{"compound": "BaSi2TeO8", "space_group": "C2/m, #12", "method": "r2SCAN", "remark": "has imaginary modes; without LO-TO splitting", "highest optical phonon frequency at Γ [cm-1]": 1123}
{"compound": "Au4Pd4Mn", "space_group": "I4/mmm, #139", "method": "r2SCAN", "reflectance at 450 nm [%]": 51, "reflectance at 550 nm [%]": 56, "reflectance at 633 nm [%]": 58, "reflectance at 650 nm [%]": 59}
{"compound": "Mg2Ca3Ba2", "space_group": "Cmmm, #65", "method": "r2SCAN", "density [g/cm³]": 2.45}
{"compound": "ZrSc2CuO", "space_group": "P4/mmm, #123", "method": "r2SCAN", "ρ0λ along c [10⁻¹⁶ Ω m²]": 11.53}
{"compound": "La2RhAgZn", "space_group": "P21/m", "method": "r2SCAN", "lightness (L*)": 77, "CIE 1976 a* coordinate": 2, "b*": 1, "C*": 2}
{"compound": "SnMgTl2Cl6", "space_group": "P2_1/c, #14", "method": "r2SCAN+rVV10", "convex hull distance ΔE_hull [meV per atom]": 36, "cohesion energy [eV per atom]": 3.29, "density [g/cm³]": 4.65, "energy of formation including the spin-orbit interaction [eV per atom]": -1.466}
{"compound": "MoIn6O12", "space_group": "R-3, #148", "method": "TASK", "calculated minimum direct band gap [eV]": 3.236}
{"compound": "HgCuAgSiS4", "space_group": "I-4, #82", "system": "nitrogen dopant on a sulfur site (N_S), in the growth that favours it most", "method": "r2SCAN with HSE06 band edges", "remark": "further charges may be stable", "formation energy for EF in the middle of the band gap [eV]": 2.82}
{"compound": "Zn6PdTi5", "space_group": "Immm, #71", "method": "r2SCAN", "average QTAIM charge of Ti [e]": 1.02, "average QTAIM charge of Pd [e]": -0.87, "average QTAIM charge of Zn [e]": -0.70}
{"compound": "WCo2Zn", "space_group": "P4/mmm", "system": "-2.4% biaxial strain in the (001) plane", "method": "r2SCAN", "atomic volume [Å^3/atom]": 12}
{"compound": "Mo2MgO4", "space_group": "I-4m2, #119", "method": "r2SCAN", "highest magnetic moment on any atom [μB]": 0.86, "magnetization [T]": 0.00}
{"compound": "Bi2NdO4I", "space_group": "P4/mmm, #123", "system": "conduction electrons", "method": "r2SCAN+SOC", "absolute Seebeck coefficient S(T = 300 K) at doping level N = 1e+18 cm⁻³ [uV/K]": -334, "absolute Seebeck coefficient S(T = 300 K) at doping level N = 1e+19 cm⁻³ [uV/K]": -153, "absolute Seebeck coefficient S(T = 300 K) at doping level N = 1e+20 cm⁻³ [uV/K]": -43}
{"compound": "MoWLaSi2C", "space_group": "Pmmm, #47", "method": "r2SCAN", "N(EF) [per eV per atom]": 0.40}
{"compound": "Zn2PtSr", "space_group": "Pnma, #62", "method": "r2SCAN", "unsigned quadrupole coupling constant (QCC) of Zn [MHz]": 29.8, "maximum zinc nuclear quadrupole resonance (NQR) frequency [MHz]": 8.59}
{"compound": "ZrLaNO2", "space_group": "I2_12_12_1, #24", "method": "vdW-DF-cx", "atomic volume [Å^3/atom]": 14}
{"compound": "ZrTeS2", "space_group": "P21/m", "method": "r2SCAN+rVV10", "convex hull distance ΔE_hull [meV per atom]": 68, "cohesion energy [eV per atom]": 4.94, "density [g/cm³]": 5.04, "energy of formation including the spin-orbit interaction [eV per atom]": -1.278}
{"compound": "CoSi2(110)/SnSe2 monolayer", "method": "r2SCAN+rVV10", "remark": "the sheet didn't stay whole", "work of adhesion W_adh for rigid separation [J/m²]": 3.431, "interlayer distance [Å]": 1.935, "contact work function [eV]": 5.038, "shift of the vacuum level caused by the 2D overlayer [eV]": 0.370}
{"compound": "Al3Ta5B", "space_group": "P6_3/mcm, #193", "method": "r2SCAN", "closest Ta–B contact distance [Å]": 2.31, "shortest Ta–Ta bond length [Å]": 2.65, "closest Ta–Al contact distance [Å]": 2.72}
{"compound": "Al2SiO5(001) (andalusite type) covered by Cu(111)", "method": "r2SCAN+rVV10", "remark": "this method failed a lab check: a work of adhesion's change between two substrates", "interfacial work of separation [J/m²]": 0.81, "adhesion energy Wad (capped at twice the metal's surface energy) [J/m²]": 0.81, "contact angle [°]": 124}
{"compound": "Ni8SbP2", "space_group": "C2/m, #12", "method": "r2SCAN", "N(EF) [per eV per atom]": 0.45}
{"compound": "VTa5C6", "space_group": "C2/m, #12", "method": "r2SCAN", "main component Vzz of the EFG tensor at V [×10²¹ V/m²]": 0.86, "V-site field-gradient asymmetry parameter": 0.64, "unsigned quadrupole coupling constant (QCC) of V [MHz]": 1.08, "maximum vanadium nuclear quadrupole resonance (NQR) frequency [MHz]": 0.221}
{"compound": "HfVFe", "space_group": "Amm2", "method": "r2SCAN+SOC", "magnetic anisotropy constant K [MJ/m³]": 5.51, "MAE [meV per magnetic atom]": 1.0, "μ₀H_a [T]": 67, "magnetic hardness parameter": 12.71, "spin magnetization [T]": 0.21}
{"compound": "Ag3Zr", "space_group": "P6_3/mmc, #194", "method": "HSE06", "wavenumber of the lowest-lying optical phonon at the Brillouin zone centre (negative if imaginary) [cm-1]": 25.81}
{"compound": "Pnma GeSe(001) on Ia-3 Pr2O3(100)", "method": "r2SCAN+rVV10", "interfacial work of separation [J/m²]": 1.61, "minimum interfacial distance [Å]": 1.76, "interfacial dipole [eV]": 4.79}